First-principles data

When monoclinic Li$_7$Ag$_5$Se$_6$ (C2) is calculated with DFT (r2SCAN), the volume of the unit cell (Z = 2) is 699.8 Å³. We ran r²SCAN+rVV10 on rhombohedral Sn$_3$Te$_4$ (R$\bar{3}$m) and found that its unit-cell volume (hexagonal axes) is 670.5 Å³, its number of atoms in the cell is 21 and its volume per atom is 31.93 Å³.